Simulation summary

GaCo₂Ta (space group I4/mmm) by DFT-LDA -> net magnetization 0.39 μB/atom
Ba₂SiTe₄ (space group P2₁/m) by r2SCAN meta-GGA -> net magnetization 0.00 μB/atom